r²SCAN+rVV10 with HSE06 band edges gives I4/mcm KInTe2(110) on Fd-3m Si(100) a valence band offset ΔE_v (positive if lower in Si) of -1.04 eV and a conduction band offset ΔE_c (positive if lower in Si) of -0.549 eV.